Calculated properties

amorphous Si70Ca24Al6 oxynitride with 68% N was studied in r2SCAN+rVV10 (remark: a learned potential made the glass; this method failed its lab check; its conductivities tend to be low), where its Allen-Feldman thermal conductivity (100 K) equals 0.430 W/(m K), its Allen-Feldman thermal conductivity (150 K) equals 0.648 W/(m K), its Allen-Feldman thermal conductivity (200 K) equals 0.808 W/(m K), its Allen-Feldman thermal conductivity (250 K) equals 0.926 W/(m K), its Allen-Feldman thermal conductivity (400 K) equals 1.13 W/(m K) and its Allen-Feldman thermal conductivity (500 K) equals 1.20 W/(m K).
Within r2SCAN+rVV10, melt-quenched amorphous SiB0.109N1.065 (2.811 g/cc) (remark: a learned potential made the glass; this method failed its lab check; its conductivities tend to be low) is found to have a Allen-Feldman thermal conductivity (600 K) of 1.45 W/(m K).
melt-quenched amorphous In-Ge-Zn-O (cation ratio In:Ge:Zn = 65:22:13) was studied in r2SCAN+rVV10 (remark: a learned potential made the glass; this method failed its lab check; its conductivities tend to be low), where its Allen-Feldman thermal conductivity (600 K) equals 0.815 W/(m K).
Within r2SCAN+rVV10, melt-quenched amorphous germanium-arsenic-antimony-selenium (31 at.% Ge, 11 at.% As, 16 at.% Sb and 42 at.% Se) (remark: a learned potential made the glass; this method failed its lab check; its conductivities tend to be low) is found to have a Allen-Feldman thermal conductivity (100 K) of 0.155 W/(m K), a Allen-Feldman thermal conductivity (150 K) of 0.164 W/(m K), a Allen-Feldman thermal conductivity (200 K) of 0.168 W/(m K), a Allen-Feldman thermal conductivity (250 K) of 0.170 W/(m K), a Allen-Feldman thermal conductivity (400 K) of 0.173 W/(m K) and a Allen-Feldman thermal conductivity (500 K) of 0.173 W/(m K).
Within r2SCAN+rVV10, melt-quenched amorphous germanium-tellurium-sulfur (20 at.% Ge, 52 at.% Te and 28 at.% S) (remark: a learned potential made the glass; this method failed its lab check; its conductivities tend to be low) is found to have a Allen-Feldman thermal conductivity (100 K) of 0.118 W/(m K), a Allen-Feldman thermal conductivity (150 K) of 0.124 W/(m K), a Allen-Feldman thermal conductivity (200 K) of 0.127 W/(m K), a Allen-Feldman thermal conductivity (250 K) of 0.128 W/(m K), a Allen-Feldman thermal conductivity (400 K) of 0.130 W/(m K) and a Allen-Feldman thermal conductivity (500 K) of 0.131 W/(m K).
melt-quenched amorphous Si-Al-B-O (cation ratio Si:Al:B = 63:27:10) was studied in r2SCAN+rVV10 (remark: a learned potential made the glass; this method failed its lab check; its conductivities tend to be low), where its Allen-Feldman thermal conductivity (600 K) equals 1.09 W/(m K).
melt-quenched amorphous germanium-selenium-sulfur (17 at.% Ge, 55 at.% Se and 28 at.% S) was studied in r2SCAN+rVV10 (remark: a learned potential made the glass; this method failed its lab check; its conductivities tend to be low), where its Allen-Feldman thermal conductivity (100 K) equals 0.116 W/(m K), its Allen-Feldman thermal conductivity (150 K) equals 0.122 W/(m K), its Allen-Feldman thermal conductivity (200 K) equals 0.125 W/(m K), its Allen-Feldman thermal conductivity (250 K) equals 0.126 W/(m K), its Allen-Feldman thermal conductivity (400 K) equals 0.128 W/(m K) and its Allen-Feldman thermal conductivity (500 K) equals 0.129 W/(m K).
Within r2SCAN+rVV10, melt-quenched amorphous germanium-tellurium-selenium (39 at.% Ge, 7 at.% Te and 54 at.% Se) (remark: a learned potential made the glass; this method failed its lab check; its conductivities tend to be low) is found to have a Allen-Feldman thermal conductivity (100 K) of 0.140 W/(m K), a Allen-Feldman thermal conductivity (150 K) of 0.149 W/(m K), a Allen-Feldman thermal conductivity (200 K) of 0.153 W/(m K), a Allen-Feldman thermal conductivity (250 K) of 0.156 W/(m K), a Allen-Feldman thermal conductivity (400 K) of 0.158 W/(m K) and a Allen-Feldman thermal conductivity (500 K) of 0.159 W/(m K).
Within r2SCAN+rVV10, melt-quenched amorphous Zn-In-Hf-Ga-O (cation ratio Zn:In:Hf:Ga = 46:26:15:13) (remark: a learned potential made the glass; this method failed its lab check; its conductivities tend to be low) is found to have a Allen-Feldman thermal conductivity (600 K) of 0.903 W/(m K).
Within r2SCAN+rVV10, amorphous Ti73Al27 oxide (remark: a learned potential made the glass; this method failed its lab check; its conductivities tend to be low) is found to have a Allen-Feldman thermal conductivity (100 K) of 0.544 W/(m K), a Allen-Feldman thermal conductivity (150 K) of 0.826 W/(m K), a Allen-Feldman thermal conductivity (200 K) of 1.04 W/(m K), a Allen-Feldman thermal conductivity (250 K) of 1.19 W/(m K), a Allen-Feldman thermal conductivity (400 K) of 1.43 W/(m K) and a Allen-Feldman thermal conductivity (500 K) of 1.51 W/(m K).
amorphous Si61Sr20Al19 oxide was studied in r2SCAN+rVV10 (remark: a learned potential made the glass; this method failed its lab check; its conductivities tend to be low), where its Allen-Feldman thermal conductivity (100 K) equals 0.400 W/(m K), its Allen-Feldman thermal conductivity (150 K) equals 0.542 W/(m K), its Allen-Feldman thermal conductivity (200 K) equals 0.641 W/(m K), its Allen-Feldman thermal conductivity (250 K) equals 0.713 W/(m K), its Allen-Feldman thermal conductivity (400 K) equals 0.841 W/(m K) and its Allen-Feldman thermal conductivity (500 K) equals 0.887 W/(m K).
amorphous Nb54Hf46 oxide was studied in r2SCAN+rVV10 (remark: a learned potential made the glass; this method failed its lab check; its conductivities tend to be low), where its Allen-Feldman thermal conductivity (600 K) equals 0.886 W/(m K).
amorphous Zr67Si33 oxynitride with 22% N was studied in r2SCAN+rVV10 (remark: a learned potential made the glass; this method failed its lab check; its conductivities tend to be low), where its Allen-Feldman thermal conductivity (600 K) equals 1.07 W/(m K).
Within r2SCAN+rVV10, melt-quenched amorphous Zr-doped Al2O3 (21 cation % Zr) (remark: a learned potential made the glass; this method failed its lab check; its conductivities tend to be low) is found to have a Allen-Feldman thermal conductivity (100 K) of 0.512 W/(m K), a Allen-Feldman thermal conductivity (150 K) of 0.801 W/(m K), a Allen-Feldman thermal conductivity (200 K) of 1.03 W/(m K), a Allen-Feldman thermal conductivity (250 K) of 1.19 W/(m K), a Allen-Feldman thermal conductivity (400 K) of 1.47 W/(m K) and a Allen-Feldman thermal conductivity (500 K) of 1.56 W/(m K).
Within r2SCAN+rVV10, melt-quenched amorphous IGZO (Ga:In:Zn = 40:32:28) (remark: a learned potential made the glass; this method failed its lab check; its conductivities tend to be low) is found to have a Allen-Feldman thermal conductivity (600 K) of 0.842 W/(m K).
Within r2SCAN+rVV10, melt-quenched amorphous germanium-arsenic-selenium (30 at.% Ge, 21 at.% As and 49 at.% Se) (remark: a learned potential made the glass; this method failed its lab check; its conductivities tend to be low) is found to have a Allen-Feldman thermal conductivity (600 K) of 0.173 W/(m K).